| Compound | Space group | Functional | Remark | Result |
|---|---|---|---|---|
| CrTeSe<sub>4</sub> | C2/m, #12 | r2SCAN+rVV10 | - | rms displacement along one axis at 298 K (Cr) 0.093 Å; rms displacement along one axis at 298 K (Te) 0.102 Å; rms displacement along one axis at 298 K (Se) 0.102 Å |
| davemaoite (calcium metasilicate) | Pm-3m, #221 | r2SCAN | - | highest polar longitudinal frequency 900 cm-1 |
| Mg<sub>3</sub>Al<sub>2</sub>O<sub>6</sub> | R3m, #160 | HSE06 | - | theoretical band gap 5.44 eV |
| ThSiSe | P2<sub>1</sub>/m, #11 | r2SCAN | - | net moment 0.00 μB/atom |
| V<sub>3</sub>W<sub>3</sub>B<sub>4</sub> | Amm2, #38 | r2SCAN | - | states at the Fermi level per eV per atom of its element (V 3d) 0.98; states at the Fermi level per eV per atom of its element (W 5d) 0.40; states at the Fermi level per eV per atom of its element (B 2p) 0.087 |
| ScFePd<sub>6</sub> | P4/mmm, #123 | r2SCAN | - | interband ε2 (3 eV) 18; interband ε2 (5 eV) 6.6 |
| RhSbO<sub>4</sub> | I4<sub>1</sub>md, #109 | r2SCAN | - | static permittivity 12.0 |
| SrPdSb | P63/mmc | BEEF-vdW | - | energy of formation -0.89 eV/atom |
| SnSe/SnSe<sub>2</sub> bilayer | - | r2SCAN+rVV10 with HSE06 band edges | unreliable, as it has next to no gap | electron barrier from the lower sheet into the upper 1.333 eV |
| Ta<sub>3</sub>TeI<sub>7</sub> | P6<sub>3</sub>mc, #186 | MGGAC | - | theoretical smallest direct gap 0.790 eV |
| SrZrTeO<sub>6</sub> | P312, #149 | r2SCAN | - | electron Frohlich coupling 2.56; electron polaron binding 154 meV; electron polaron mass 0.99 m_e; hole Frohlich coupling 8.75; mean longitudinal polar phonon 59 meV |
| tungsten dinitride | P-6m2, #187 | r2SCAN | - | static permittivity 13.3 |